According to AM05+U, monoclinic ordered Zn₀.₅Hg₀.₅Se [#8] (remark: doubtful: it includes the strain energy of another functional's geometry) has an energy of mixing from ZnSe and HgSe in the P63mc structure of 24.89 meV/atom.